Calculated properties

[r²SCAN] BaPt2 [Fd-3m], (111) surface: ΔE_ads of undissociated N2 at the r²SCAN level = -1.26 eV